{"compound": "BaAg2BSe4", "space_group": "I-42m", "method": "r²SCAN", "number of 4d electrons per silver atom in filled states": 9.8, "occupied Ag 4d band centre relative to EF [eV]": -3.87, "number of 5p electrons per barium atom in filled states": 6.0, "occupied Ba 5p band centre relative to EF [eV]": -12.63, "number of 2p electrons per boron atom in filled states": 2.3, "number of 4p electrons per selenium atom in filled states": 4.7}